DFT results

Q: What does r²SCAN give for HfTiFeRu in P4mm?
A: The average Bader volume of Hf is 13.2 Å^3, the average Bader volume of Ti is 9.8 Å^3, the average Bader volume of Fe is 16.7 Å^3 and the average Bader volume of Ru is 20.3 Å^3.

Task: estimate the r²SCAN result for Na2HAt in P4/nmm.
Answer: average Bader volume of Na 10.5 Å^3, average Bader volume of H 18.6 Å^3 and average Bader volume of At 60.4 Å^3

Q: What does r²SCAN give for Li6Te2S in I4/mmm?
A: The average Bader volume of Li is 3.9 Å^3, the average Bader volume of Te is 57.2 Å^3 and the average Bader volume of S is 45.0 Å^3.

Q: What does r²SCAN give for Ni5Si3 in Cmmm?
A: The average Bader volume of Ni is 10.7 Å^3 and the average Bader volume of Si is 10.7 Å^3.

Q: What does r²SCAN give for glaserite-type K3NaMo2O8 in P-3m1?
A: The average Bader volume of K is 19.7 Å^3, the average Bader volume of Na is 8.2 Å^3, the average Bader volume of Mo is 11.0 Å^3 and the average Bader volume of O is 18.5 Å^3.

Task: estimate the r²SCAN result for Lu3Rh9Sn3Si2 in P-62m.
Answer: average Bader volume of Lu 13.7 Å^3, average Bader volume of Rh 18.7 Å^3, average Bader volume of Sn 16.7 Å^3 and average Bader volume of Si 10.6 Å^3

Task: estimate the r2SCAN+rVV10 result for TlIn3Br8 in C2/m.
Answer: average Bader volume of Tl 34.4 Å^3, average Bader volume of In 23.6 Å^3 and average Bader volume of Br 39.3 Å^3

Q: What does r²SCAN give for SrZrTeO6 in P-31c?
A: The average Bader volume of Sr is 17.9 Å^3, the average Bader volume of Zr is 10.3 Å^3, the average Bader volume of Te is 8.5 Å^3 and the average Bader volume of O is 16.1 Å^3.